[MACE-MPA-0 (machine-learned potential)] monoclinic Al₂InScO₆ (Cm, no. 8): unit cell volume (20 atoms) = 235.6 Å³
[DFT-r2SCAN] Ba5SrO6 (C2/m): conventional cell volume = 494.6 Å³, number of formula units Z = 2, volume per atom = 20.61 Å³
[HISS] trigonal Bi₂Ba₃ (P3̄m1, no. 164): unit cell volume = 233.3 Å³, number of atoms in the cell = 5
[PET-MAD-S 1.6+D3(BJ) (machine-learned potential)] rhombohedral RhLuF₆ (R3̄, no. 148): unit cell volume (hexagonal axes) = 331.4 Å³, number of formula units Z = 3
[DFT-r2SCAN] monoclinic IrY₂O₆ (P2₁/c, no. 14): volume of the conventional unit cell (Z = 2) = 234.5 Å³
[r2SCAN+U] triclinic CuAgSr₂F₈ (P1̄, no. 2): volume of the unit cell (12 atoms) = 180.7 Å³
[HSE06+D3] As16S17 (P1): cell volume (Z = 1) = 793.6 Å³
[vdW-DF-cx] orthorhombic Pr₂GeAs (Cmcm, no. 63): unit cell volume (16 atoms) = 422.7 Å³, volume per atom = 26.42 Å³
[AM05] NaBr (Pm-3m): unit cell volume = 50.69 Å³, number of atoms in the cell = 2
[DFT-r2SCAN] LaHf2Cu3In6 (C2/m): conventional cell volume = 498.5 Å³, number of formula units Z = 2, volume per atom = 20.77 Å³
[MEAM (force field)] orthorhombic CuNi (Pmmn, no. 59): cell volume (Z = 2) = 45.44 Å³
[SevenNet-0 (machine-learned potential)] PbSn2C3 (P3m1): conventional cell volume (Z = 1) = 102.4 Å³, volume per atom = 17.07 Å³